Computed values

tetragonal CuAgTi$_2$ (No. 99)
functional: EAM (force field)
remark: doubtful: it relaxed to a cell whose proportions differ from the given one's by over 8%
unit cell volume (Z = 1): 65.71 Å³
volume per atom: 16.43 Å³

monoclinic HgAg$_2$Cl$_6$ (No. 14)
functional: r2SCAN+rVV10
unit cell volume: 438.8 Å³
number of formula units Z: 2
volume per atom: 24.38 Å³